Simulation summary

[r²SCAN+rVV10] CsNaPtSb2 (#63): electron effective mass along [100] = 0.33 m_0, electron effective mass m_e* along the b direction = 0.98 m_0, electron mass parallel to the c-axis = 1.4 m_0